First-principles data

CaAl2As2 (R-3m, No. 166)
functional: r²SCAN
S_vib(50 K): 11.0 J/(mol K)
S_vib(100 K): 43.0 J/(mol K)
S_vib(200 K): 103.0 J/(mol K)
S_vib(298 K): 146.5 J/(mol K)
S_vib(600 K): 229.0 J/(mol K)
S_vib(1000 K): 292.0 J/(mol K)

YAlWO6 (P-31c)
functional: r²SCAN
S_vib(50 K): 9.9 J/(mol K)
S_vib(100 K): 36.0 J/(mol K)
S_vib(200 K): 98.1 J/(mol K)
S_vib(298 K): 154.8 J/(mol K)
S_vib(600 K): 285.3 J/(mol K)
S_vib(1000 K): 393.3 J/(mol K)